With DFT (r2SCAN), we obtain for Ga5Ir6Fe (#71) a number of 4p electrons per gallium atom in filled states of 2.2 and a barycentre of the filled part of the Ga 4p band referenced to the Fermi energy of -5.69 eV.
With DFT (r2SCAN), we obtain for In6Pd2Ni2Ca (#38) a density of states N(E) averaged over approximately EF ± 0.4 eV of 0.400 states/eV per atom.
Calculations on the AgTaO3–AgNbO3 heterointerface grown on AgNbO3(001) with a dielectric-dependent hybrid with spin–orbit coupling yield a valence band lineup (first layer measured from the second layer) of -0.239 eV, a calculated band gap Eg of the first layer of 3.325 eV and a calculated band gap Eg of the second layer of 2.263 eV.
Calculations on Y2Fe2Si2C (C2/m) with DFT (r2SCAN) yield an ωp of 1.43 eV, a Fermi-surface rms average of vF of 2.02 ×10⁵ m/s, a ρ0λ product of 52.9 ×10⁻¹⁶ Ω m², a minimum unscreened plasma frequency of 1.14 eV, a largest principal plasma frequency of 1.59 eV and an electrical resistivity times electron mean free path (ρ·λ) for transport along the best axis of 42.0 ×10⁻¹⁶ Ω m².
With CAM-B3LYP, we obtain for In5Sb3Se3 (#25) a calculated minimum vertical band gap of 2.905 eV.
Calculations on YCaSe2F (#129) with DFT (r2SCAN) yield a mean on-site interatomic force constant (IFC) for Ca of 81 N/m, a mean on-site interatomic force constant (IFC) for Y of 130 N/m, a mean on-site interatomic force constant (IFC) for Se of 91 N/m and a mean on-site interatomic force constant (IFC) for F of 78 N/m.
Calculations on SrPdO3 (R-3c) with r2SCAN with spin–orbit coupling yield a VB spin splitting of 0.00 meV, a valence-band spin-splitting coefficient α of 0.00 eV Å, a SOC-induced conduction-band spin splitting of 0.00 meV and a SOC-induced spin-splitting parameter α (conduction band) of 0.00 eV Å.
Calculations on SrBa2TeO6 (#148) (T/K = 300) with DFT (r2SCAN) yield a κL of 0.87 W/(m·K), a κ_lat without phonon-isotope scattering of 0.87 W/(m·K), a lattice thermal conductivity at a grain size of 100 nm of 0.86 W/(m·K), a lattice thermal diffusivity of 0.41 mm²/s, a CV of 2.12 MJ/(m³ K) and a heat-capacity-weighted anharmonic phonon linewidth as a percentage of frequency of 6.9.
Calculations on VIr2 (I41/amd) with DFT (r2SCAN) yield a magnetization M of 0.12 μB per atom.
Calculations on the N_O defect in mullite-type Al4Bi2O9 (4g (0.14, 0.07, 0)) with r2SCAN with HSE06 band edges (remark: further charges may be stable) yield a photoluminescence linewidth at 300 K for recombination of a conduction-band electron with the defect in charge state 0 of 0.64 eV.
With r2SCAN with HSE06 band edges, we obtain for the H_i defect in RbBS3 (#14) an unpaired-electron count n_unp at a net charge of +1 of 0.00, an unpaired-electron count n_unp at a net charge of 0 of 1 and an unpaired-electron count n_unp at a net charge of -1 of 0.00.
With r2SCAN+D4+SOC, we obtain for the neutral V_Se defect (site 2 of 3) in ordered Cd0.8Hg0.2S0.4Se0.6 (#1) (relative to the pure elements, supercell of 30 atoms) (remark: doubtful: it includes the strain energy of another functional's geometry) a formation energy E_f of 2.44 eV.
With PBEsol+DMFT at 600 K with a fixed double counting, paramagnetic, we obtain for Cu3Pd4Ni2 (#139) (double counting: fixed, bands: pbesol, kelvin: 600) a DMFT gap in the paramagnetic phase of 0.0 eV, a largest long-lived local moment along one axis in paramagnetic DMFT of 0.64 μB and a largest instantaneous local magnetic moment along one axis from DMFT of 1.07 μB.
Calculations on Al2Ga5As3Sb4 (#160) with PET-OMat-S (machine-learned potential) yield a Hill shear modulus of 31.06 GPa, an aggregate Young's modulus Y (VRH) of 77.45 GPa, a C11 of 96.00 GPa, a C12 of 30.50 GPa, a C13 of 25.01 GPa and a C33 of 106.0 GPa.
With hybrid DFT (HSE06), we obtain for the Ir_La defect in a-La0.4O0.6 (site average) (remark: this method missed its lab check; a learned potential made the glass) a vertical transition level (+2 → +1) relative to the valence band maximum of 2.86 eV, an unrelaxed charge transition level, energy below E_CBM, +2 → +1 in the +2 geometry of 1.95 eV, a vertical transition level (+1 → +2) relative to the valence band maximum of 0.80 eV, an unrelaxed charge transition level, energy below E_CBM, +1 → +2 in the +1 geometry of 4.01 eV, a vertical transition level (+1 → 0) relative to the valence band maximum of 3.29 eV and an unrelaxed charge transition level, energy below E_CBM, +1 → 0 in the +1 geometry of 1.52 eV.
Calculations on Ti3InGa2 (P4/mmm) with DFT (PBEsol) yield a density of states N(E) averaged over approximately EF ± 0.2 eV of 0.739 states/eV per atom, a Hill shear modulus of 69.44 GPa, an aggregate Young's modulus Y (VRH) of 174.9 GPa, a C11 of 206.4 GPa, a C12 of 70.85 GPa and a C13 of 87.00 GPa.
With DFT-LDA, we obtain for MgBe5S4Te2 (#156) a calculated minimum vertical band gap of 1.610 eV.
Calculations on (NH4)3P3O6N3H3·H2O (#4) with r2SCAN+rVV10 yield a ⟨q_Bader⟩(P) of 3.76 e, a ⟨q_Bader⟩(O) of -1.50 e, a ⟨q_Bader⟩(N) of -1.61 e and a ⟨q_Bader⟩(H) of 0.52 e.
With DFT (PBEsol), we obtain for CaMg3H4P4 (P2) a transverse acoustic velocity vT in polycrystalline form of 2.670 km s⁻¹ and a Debye temperature from elastic wave velocities of 343.0 K.
With r2SCAN+U, we obtain for FeNd3O6 (#36) (T/K = 300) a Λ_median of heat-carrying phonons of 63 nm, a median heat-carrier speed of 2.7 km s⁻¹ and a median lifetime of heat-carrying phonons of 17 ps.
With DFT (r2SCAN), we obtain for Cu12Sc (#139) (remark: metallic, and in good metals electrons carry most of the heat) a bulk/shear modulus ratio of 2.88, a longitudinal acoustic velocity of 5.08 km s⁻¹, a transverse elastic wave velocity vt of 2.48 km s⁻¹, an average elastic wave velocity vm of 2.78 km s⁻¹, a Debye temp. of 357 K and a minimum lattice thermal conductivity κ_min of 1.0 W/(m·K).
With rVV10, we obtain for GaTlTe2 (#156) a lowest optical phonon frequency at Γ (imaginary shown as negative) of 15.68 cm-1.
Calculations on Mn3TiHfGe4 (#42) with DFT (r2SCAN) (remark: doubtful) yield a density of states N(E) averaged over approximately EF ± 0.2 eV of 0.326 states/eV per atom, a near-EF spin polarization of 19.46 % and a largest single-site spin moment (m_max) of 2.571 μB.
Calculations on tetragonal MoSi2(110) grown on hexagonal Zr5Ge3(0001) with r2SCAN+rVV10 yield a work of separation of 3.70 J/m², a minimum atom–atom distance between film and substrate of 2.47 Å and a contact potential of 1.11 eV.
Calculations on TaCu3SeS2Te (#8) with DFT (r2SCAN) yield an average electronic part of the relative permittivity of 6.711 and a directionally averaged long-wavelength refractive index of 2.591.
With r2SCAN+rVV10, we obtain for GaRhYSb3 (#64) a magnetization M of 0.00 μB per atom.
With r2SCAN+rVV10, we obtain for ZrRbCsTe3 (#15) a mean Cs Bader volume of 43.2 Å3, a mean Rb Bader volume of 30.5 Å3, a mean Zr Bader volume of 16.9 Å3 and a mean Te Bader volume of 54.1 Å3.
Calculations on the (0001) ordered Ba0.5Sr0.5SbO3 surface (#146) with DFT (r2SCAN) yield a surface energy σ of 0.38 J/m².
With r2SCAN+rVV10, we obtain for NpPaK2Se4 (#10) a protactinium site moment of 1.30 μB and a neptunium site moment of 3.81 μB.
Calculations on ordered In0.8Al0.2P0.8As0.2 (#44) (at the lattice parameters of In4AlP4Sb) with hybrid DFT (HSE06) yield a calculated minimum vertical band gap of 1.205 eV.
With DFT (r2SCAN), we obtain for Ca2(CN2)F2 (P-3m1) an optical dielectric constant of 2.64, an ε_ion of 4.50, a refractive index of 1.62, a n_max − n_min of 0.194, a reflectance R (hν < Eg) of 0.057 and an electronic dipole polarizability of 8.34 Å³ per formula unit.
Calculations on Zr3Sc3Rh4In6 (Amm2) (at 16 GPa) with DFT (r2SCAN) yield a cell length a of 6.319 Å, a length of lattice vector b of 12.51 Å, a c-axis lattice parameter of 7.223 Å, a volumetric mass density of 8.776 g/cm^3, an average nearest-neighbor distance of 2.742 Å and a min. Sc–1NN distance of 2.675 Å.